Simulation summary

Formula; Symmetry; Theory; Volume of the unit cell (192 atoms) [Å³]
BiHf₈Zr₇O₃₂; Cm; r²SCAN; 2198